Simulation summary

r2SCAN predicts that InLi$_{2}$O$_{2}$F in Pmmn has a unit cell volume (12 atoms) of 122.4 Å³ and a volume per atom of 10.20 Å³.
r2SCAN gives AlRe$_{4}$Hf$_{9}$ in P6$_{3}$/mmc a unit cell volume of 553.8 Å³, a number of formula units Z of 2 and a volume per atom of 19.78 Å³.